DFT results

Within PBEsol+DMFT, orthorhombic MoS<sub>3</sub> (molybdenum trisulfide) (Imma, no. 74) is found to have a Sommerfeld coefficient γ of 8.756 mJ/(mol K²).

Within r²SCAN, orthorhombic Au<sub>3</sub>Mn (Pmmn, no. 59) is found to have a hull distance of 9 meV atom⁻¹, a cohesive energy of the solid of 3.60 eV per atom, a density of states at the Fermi energy of 0.36 per eV per atom, a band value of the electronic specific heat coefficient of 3.44 mJ/(mol K²), a density of 15.81 g/cm3 and a formation energy with SOC of -0.240 eV per atom.

TaCr2 (Fd-3m) was studied in PBEsol+DMFT, where its Sommerfeld coefficient γ equals 8.850 mJ/(mol K²).

trigonal Sr<sub>3</sub>Se<sub>2</sub>Te (P-3m1, no. 164) was studied in r²SCAN, where its third-law entropy at 298.15 K equals 254.46 J/(mol K).

Within PBEsol+DMFT, trigonal ZnCo<sub>3</sub>Mn<sub>5</sub>V<sub>3</sub> (P3m1, no. 156) (lattice parameters set to Nb<sub>3</sub>Mn<sub>5</sub>Co<sub>3</sub>Zn values) is found to have a Sommerfeld coefficient γ of 66.95 mJ/(mol K²).

Within PBEsol+DMFT, tetragonal Cu<sub>2</sub>AgNi(100) surface (I4/mmm, no. 139) (thickness t = 7.5 Å) is found to have a Sommerfeld coefficient γ of 9.936 mJ/(mol K²).

tetragonal CuZrSiP (P4/nmm, no. 129) was studied in r²SCAN, where its hull distance equals 18 meV atom⁻¹, its cohesive energy of the solid equals 5.20 eV per atom, its density of states at the Fermi energy equals 0.14 per eV per atom, its band value of the electronic specific heat coefficient equals 1.32 mJ/(mol K²) and its density equals 5.83 g/cm3.

Within PBEsol, harmonic, orthorhombic Cu<sub>2</sub>Pr<sub>2</sub>Ba (Cmmm, no. 65) (element: Ba) is found to have an ω<sub>upper</sub>/ω<sub>lower</sub> for the first phonon band gap (PBEsol, 1 if none) of 1, a PBEsol zero-point energy of 17.0 meV atom⁻¹, a phonon entropy at 298 K calculated with the PBEsol functional of 243.0 J/(mol K), a phonon band centre of the Ba sublattice (DFT-PBEsol) of 53 cm-1, a barium mean force constant ⟨F⟩ calculated with PBEsol of 26 N/m and a Ba RMS thermal displacement per Cartesian direction at 0 K from PBEsol of 0.0518 Å.